MoVS4 (space group P-6m2) | rev-vdW-DF2 | unit cell volume (6 atoms) 104.7 Å³
pyrite-type silica (space group No. 205) | r²SCAN | unit cell volume 87.79 Å³ | number of formula units Z 4
SrCaNCl (space group No. 160) | r²SCAN | unit cell volume (hexagonal axes, 12 atoms) 250.9 Å³
Sb2GeS (space group I-42d) | GGA-PBEsol | conventional cell volume 446.7 Å³ | number of atoms in the cell 16